First-principles data

DFT (r2SCAN) run on SSe₂TeZn₄ (#25), [100], [010] shear strain component = +3.6% finished: lowest optical phonon at the zone centre (negative if imaginary) = 52.98 cm⁻¹
DFT (r2SCAN) run on ThSi2-type Si₂Y, uniaxially strained by +3% along [100], zero transverse strain finished: lowest optical phonon at the zone centre (negative if imaginary) = 97.46 cm⁻¹
DFT-PBEsol run on CuAu-ordered AlGaN₂ finished: lowest optical phonon at the zone centre (negative if imaginary) = 251.5 cm⁻¹, lattice thermal conductivity across the c axis at 300 K = 145.7 W/(m K), mean lattice thermal conductivity at 300 K with a single isotope of each element = 141.6 W/(m K)
DFT-PBEsol run on Be₂KLiP₂ (#164) finished: lowest optical phonon at the zone centre (negative if imaginary) = 110.7 cm⁻¹, mean lattice thermal conductivity at 300 K = 6.209 W/(m K), lattice thermal conductivity across the c axis at 300 K = 8.665 W/(m K), lattice thermal conductivity along the c axis at 300 K = 1.297 W/(m K), mean lattice thermal conductivity at 300 K with a single isotope of each element = 6.255 W/(m K)
SevenNet-0 (machine-learned potential) run on Ag₂S₃Ti (#36) finished: lowest optical phonon at the zone centre (negative if imaginary) = 15.76 cm⁻¹
MACE-MPA-0 (machine-learned potential) run on C₂MoTa₃Zn₂ (#156) finished: lowest optical phonon at the zone centre (negative if imaginary) = 55.08 cm⁻¹
WC run on Mg3SnO (Pm-3m), on the lattice of Mg3GeO finished: lowest optical phonon at the zone centre (negative if imaginary) = 185.2 cm⁻¹
PET-OMat-S (machine-learned potential) run on In2PdNi (P4/mmm), on the lattice of Mg2PdNi finished: lowest optical phonon at the zone centre (negative if imaginary) = 87.28 cm⁻¹